Calculated properties

SevenNet-l3i5 (machine-learned potential) run on NbRuIrMo (Pmmm) finished: unit cell volume = 62.75 Å³, number of formula units Z = 1
PBEsol run on orthorhombic HfSi3C4 (Amm2, #38) finished: unit cell volume = 187.1 Å³, number of atoms in the cell = 16
r2SCAN+D3(BJ) run on orthorhombic CSe2 (Cmce, #64) finished: unit cell volume = 346.7 Å³, number of formula units Z = 4
PBEsol run on trigonal GeSi7 (P3m1, #156) finished: unit cell volume (8 atoms) = 162.7 Å³
r²SCAN run on Ca4Ir2PdPtN4 (Fmmm) finished: unit cell volume (48 atoms) = 806.2 Å³
HSE06 run on cubic strontium calcium silver phosphide (SrCaAgP) (F-43m, #216) finished: unit cell volume = 404.6 Å³, number of formula units Z = 4
PBEsol run on orthorhombic barium palladium selenide (BaPdSe2) (Cmcm, #63) finished: unit cell volume = 439.7 Å³, number of formula units Z = 4
PBEsol run on tetragonal perovskite SrRuO3 (I4/mcm, #140) finished: unit cell volume = 238.3 Å³, number of atoms in the cell = 20
PBEsol run on LiScPtSn (F-43m) finished: unit cell volume (Z = 4) = 267.5 Å³
rigid-ion Morse (force field) run on orthorhombic ZnGe2O5 (Cmcm, #63) finished: unit cell volume (Z = 4) = 340.2 Å³, volume per atom = 10.63 Å³
LDA run on tetragonal GaGeSbTe4 (I-4m2, #119) finished: unit cell volume = 395.8 Å³, number of atoms in the cell = 14, volume per atom = 28.27 Å³
vdW-DF2 run on monoclinic Mg3InHf4Co6 intermetallic (Pm, #6) finished: unit cell volume = 242.7 Å³, number of atoms in the cell = 14
CHGNet 0.3.0 (machine-learned potential) run on gallium nitride (GaN) finished: unit cell volume (4 atoms) = 46.70 Å³, volume per atom = 11.67 Å³
r2SCAN+rVV10 run on hexagonal rubidium molybdenum nitride (Rb6MoN4) (P63mc, #186) finished: unit cell volume = 506.4 Å³, number of atoms in the cell = 22, volume per atom = 23.02 Å³
GAM run on W2Mo3 (Fmmm) finished: unit cell volume (20 atoms) = 315.8 Å³
PET-OMat-S (machine-learned potential) run on tetragonal platinum boride (Pt5B) (I4/mmm, #139) finished: unit cell volume = 175.7 Å³, number of formula units Z = 2
r2SCAN+rVV10 run on La6UO12 (R-3) finished: unit cell volume (hexagonal axes, 57 atoms) = 941.1 Å³
r2SCAN+U run on rhombohedral nickel vanadium chloride (NiVCl6) (R3, #146) finished: unit cell volume (hexagonal axes, Z = 3) = 573.8 Å³
PBE run on tetragonal indium gallium aluminum nitride (In2GaAlN4) (I-4, #82) finished: unit cell volume = 214.4 Å³, number of formula units Z = 2
MACE-MPA-0 (machine-learned potential) run on CoPdB (Ima2) finished: unit cell volume (Z = 4) = 124.1 Å³
r2SCAN+rVV10 run on monoclinic Sc6Sb5Te (C2/m, #12) finished: unit cell volume (Z = 2) = 603.1 Å³, volume per atom = 25.13 Å³
PBE run on Ni finished: unit cell volume (4 atoms) = 43.53 Å³
r²SCAN run on hexagonal thorium thallium indium fluoride (ThTlInF6) (P-6, #174) finished: unit cell volume = 156.3 Å³, number of atoms in the cell = 9
PBEsol run on triclinic Ni6Ag2Sn4BiSb (P1, #1) finished: unit cell volume (Z = 1) = 242.0 Å³